Calculated properties

| Compound | Symmetry | Functional | States at the Fermi level [per eV per atom] |
|---|---|---|---|
| CaYSi4 | Immm | r2SCAN | 0.42 |